Q: What does DFT (PBEsol) give for La2Rh4FeP3 (P-4m2)?
A: The unit cell volume is 164.8 Å³ and the number of atoms in the cell is 10.

Q: What does MACE-MPA-0 (machine-learned potential) give for Ti3Ni3BSi2 (P-62m)?
A: The unit cell volume is 110.8 Å³, the number of atoms in the cell is 9 and the volume per atom is 12.32 Å³.

Task: estimate the r2SCAN+rVV10 result for Ag2Ga2TeSe3 (C2).
Answer: unit cell volume 413.0 Å³, number of formula units Z 2 and volume per atom 25.81 Å³

Task: estimate the hybrid DFT (HSE06) result for YHf2N3 (I4/mmm).
Answer: unit cell volume (12 atoms) 148.6 Å³

Q: What does DFT (PBEsol) give for B2Al2P3Sb (Cm)?
A: The unit cell volume is 277.8 Å³ and the number of formula units Z is 2.

Q: What does DFT (r2SCAN) give for InCuAsO4 (I-4)?
A: The unit cell volume is 197.6 Å³, the number of atoms in the cell is 14 and the volume per atom is 14.11 Å³.

Task: estimate the PET-MAD-S 1.6 (machine-learned potential) result for ScCu3Ga2O6 (P-3m1).
Answer: unit cell volume (Z = 1) 138.2 Å³

Q: What does DFT (r2SCAN) give for KPdPtZn3 (P-6m2)?
A: The unit cell volume (Z = 1) is 112.9 Å³.

Q: What does DFT (r2SCAN) give for MnNiSb2 (P-3m1)?
A: The unit cell volume is 77.12 Å³, the number of formula units Z is 1 and the volume per atom is 19.28 Å³.

Q: What does DFT (PBEsol) give for Ag3Al (P-6m2)?
A: The unit cell volume (4 atoms) is 65.32 Å³.

Task: estimate the r2SCAN+rVV10 result for WMoTe4 (P-6m2).
Answer: unit cell volume 154.1 Å³ and number of formula units Z 1

Task: estimate the DFT (PBEsol) result for MgZnO2 (R3m).
Answer: unit cell volume (hexagonal axes, 12 atoms) 142.0 Å³ and volume per atom 11.83 Å³

Task: estimate the r2SCAN+rVV10 result for Cs2LiCrS4 (Fddd).
Answer: unit cell volume 1856 Å³, number of formula units Z 8 and volume per atom 29.00 Å³

Task: estimate the r2SCAN+D4 result for gamma-platinum dibismuthide.
Answer: unit cell volume 235.4 Å³, number of formula units Z 3 and volume per atom 26.16 Å³

Task: estimate the DFT (r2SCAN) result for Y3PdAu2In3 (P-62m).
Answer: unit cell volume (9 atoms) 201.3 Å³

Q: What does optB86b-vdW give for TiZrSn2S8 (C2/m)?
A: The unit cell volume is 538.6 Å³, the number of formula units Z is 2 and the volume per atom is 22.44 Å³.

Task: estimate the hybrid DFT (HSE06) result for BaSnO3 (P63/mmc).
Answer: unit cell volume (Z = 6) 438.3 Å³

Task: estimate the hybrid DFT (HSE06) result for CaAsP2 (P-1).
Answer: unit cell volume (Z = 2) 171.9 Å³

Task: estimate the DFT (LDA) result for InAl4Sb4As (I-4).
Answer: unit cell volume (20 atoms) 556.5 Å³ and volume per atom 27.82 Å³

Task: estimate the rVV10 result for Si2S3Se (P1) (remark: doubtful: it relaxed to a cell whose proportions differ from the given one's by over 8%).
Answer: unit cell volume (6 atoms) 152.5 Å³ and volume per atom 25.42 Å³

Task: estimate the DFT (PBEsol) result for Ta3Ti2 (I4/mmm).
Answer: unit cell volume (Z = 2) 170.9 Å³

Q: What does r2SCAN+U give for NiVF6 (R-3)?
A: The unit cell volume (hexagonal axes) is 288.0 Å³, the number of formula units Z is 3 and the volume per atom is 12.00 Å³.

Task: estimate the DFT (r2SCAN) result for dicopper telluride (Pmmn).
Answer: unit cell volume 114.1 Å³ and number of atoms in the cell 6

Task: estimate the DFT (r2SCAN) result for chalcopyrite copper iron disulfide.
Answer: unit cell volume (16 atoms) 288.0 Å³

Q: What does PET-OMat-S (machine-learned potential) give for NbMo2Pt2Ge6 (Cm)?
A: The unit cell volume (22 atoms) is 355.9 Å³ and the volume per atom is 16.18 Å³.

Task: estimate the DFT (PBEsol) result for MgAgAs-type LuNiSb.
Answer: unit cell volume (Z = 4) 236.5 Å³ and volume per atom 19.71 Å³

Task: estimate the DFT (r2SCAN) result for MoSe2 (P42/mnm).
Answer: unit cell volume 128.7 Å³ and number of formula units Z 2

Q: What does RPBE give for LaAuSb2 (P4/nmm)?
A: The unit cell volume (8 atoms) is 218.9 Å³.

Q: What does PBE+U give for LiGd2RuO6 (P2_1/c)?
A: The unit cell volume is 237.0 Å³, the number of atoms in the cell is 20 and the volume per atom is 11.85 Å³.

Q: What does DFT (r2SCAN) give for Hg2Mg3S4Se (I-4m2)?
A: The unit cell volume is 492.5 Å³, the number of formula units Z is 2 and the volume per atom is 24.63 Å³.

Task: estimate the r2SCAN+rVV10 result for Rb3CuCl5 (Ibam).
Answer: unit cell volume (36 atoms) 1057 Å³ and volume per atom 29.37 Å³

Task: estimate the DFT (PBE) result for Ba2HfNbO6 (P4/mmm).
Answer: unit cell volume (Z = 1) 145.1 Å³ and volume per atom 14.51 Å³